Computed values

| Compound | Space group | Method | Electron mass (at 6° from the normal to the ab plane) [m_e] | Electron mass (along b) [m_e] | Electron mass (at 6° from a) [m_e] |
|---|---|---|---|---|---|
| K3Ce2HoS6 | C2/m | r2SCAN+rVV10 | 0.95 | 1.1 | 1.1 |